Simulation summary

At the r²SCAN level, Hf2CoIr2CuGa2 (P-4m2) shows an average volume of hafnium atoms by Bader partitioning of 12.2 Å^3, an average volume of cobalt atoms by Bader partitioning of 13.1 Å^3, an average volume of iridium atoms by Bader partitioning of 22.0 Å^3, an average volume of copper atoms by Bader partitioning of 13.1 Å^3 and an average volume of gallium atoms by Bader partitioning of 13.0 Å^3.
At the r²SCAN level, BaCu(SeO3)2 (C2/c) shows a Ba 5p PDOS per atom integrated over occupied states of 6.0, an occupied Ba 5p band center relative to the valence band maximum of -10.76 eV, a Cu 3d PDOS per atom integrated over occupied states of 9.2, an occupied Cu 3d band center relative to the valence band maximum of -2.17 eV, a Se 4p PDOS per atom integrated over occupied states of 2.1 and an occupied Se 4p band center relative to the valence band maximum of -5.22 eV.
According to MACE-MPA-0 (machine-learned potential), PtCoGeSi (Pmn21) has an arithmetic mean of the Voigt and Reuss shear moduli of 70.04 GPa, a Hill-averaged Young's modulus of 183.8 GPa, a Poisson's ratio νH in the Hill approximation of 0.312, a longitudinal sound speed in the polycrystalline material of 4.991 km/s, a transverse acoustic velocity vT in polycrystalline form of 2.607 km/s and a ΘD (elastic) of 357.8 K.
According to r²SCAN, Na5Y4Si4O16F (I-4) (remark: signs depend on the cell's orientation) has a linear EO (Pockels) coefficient r63 of 0.29 pm/V, a linear EO (Pockels) coefficient r41 of 0.22 pm/V and a linear EO (Pockels) coefficient r51 of 0.02 pm/V.
At the r²SCAN with HSE06 band edges level, a Ge vacancy in γ-Ge3N4 (crystallographic site 16d, x/a = 0.5, y/b = 0.5, z/c = 0.5) shows a (+/0) thermodynamic transition level above the valence band edge of 1.43 eV and a (+/0) thermodynamic transition level below the conduction band edge of 2.01 eV.
According to r²SCAN+D3(BJ), ordered ReS1.5Te0.5 (Pm) has a frequency of the lowest Γ-point optical mode (negative values denote imaginary frequencies) of 113.5 cm⁻¹.
At the r²SCAN with HSE06 band edges level, Cl on O's site in MgP2O6 (C2/c) (site 8f at 0.03 0.38 0.4, in the growth that favours it most) shows a formation energy at the VBM for charge state +1 of -1.93 eV, a formation energy at the VBM for charge state 0 of 3.27 eV and a formation energy at the VBM for charge state -1 of 8.20 eV.
At the r²SCAN level, Ca2PaRh2 (C2/c) shows a density of states at the Fermi level with spin-orbit coupling of 0.68 per eV per atom.
At the rev-vdW-DF2 level, spinel-type K2Hg(CN)4 shows a ΔHf of 0.02 eV/atom. When it is measured, the formation enthalpy is -32.2 kJ/mol.
According to r²SCAN+rVV10, NaPbAs (P63mc) has a distance to the convex hull of 0.0 meV atom⁻¹, a cohesive energy Ec of 2.80 eV/atom, a ρ_calc of 6.05 g/cm³ and an E_form (SOC) of -0.346 eV/atom.
According to MACE-MPA-0 (machine-learned potential), Sr3Ga3Ge2TaO14 (P321) has a single-crystal elastic constant C44 of 44.51 GPa, a Poisson's ratio νH in the Hill approximation of 0.296, a longitudinal sound speed in the polycrystalline material of 5.168 km/s, a transverse acoustic velocity vT in polycrystalline form of 2.780 km/s and a ΘD (elastic) of 382.1 K.
According to r²SCAN, Cu3Au2Zn6 (Imm2) has a Re(ε) at 633 nm of -12 and an absorptive part ε2 of the complex permittivity for 633 nm light of 13.
According to r²SCAN with spin–orbit coupling, KCaAs (P4/nmm) has a SOC-corrected r2SCAN band gap of 1.98 eV.
According to r²SCAN, Rb2AmP4O12 (I-4) has a Rb 4p PDOS per atom integrated over occupied states of 6.0, an occupied Rb 4p band center relative to the valence band maximum of -13.31 eV, an Am 6d PDOS per atom integrated over occupied states of 0.8, an occupied Am 6d band center relative to the valence band maximum of -8.05 eV, an Am 5f PDOS per atom integrated over occupied states of 7.0 and an occupied Am 5f band center relative to the valence band maximum of -0.12 eV.
At the r²SCAN level, 121Sb Mössbauer spectroscopy of Ca2LaSbO6 (R-3) shows a Sb IS vs. InSb of 8.12 mm/s, a quadrupolar coupling constant at the Sb nucleus of 1.11 mm/s, an electric field gradient (EFG) Vzz at antimony nuclei of -2.52 ×10²¹ V/m² and a quadrupole asymmetry parameter for antimony of 0.00.
At the r²SCAN level, a dilute Sr solute in Mo (Im-3m) (remark: it replaces Mo) shows a heat of solution with respect to the pure elemental solute of 4.81 eV, a heat of solution ΔH_sol at the solubility limit of 4.81 eV, a misfit volume ΔV of 9.0 Å³ per solute atom and a maximum binding energy between the solute and a neighbouring vacancy of 1.36 eV.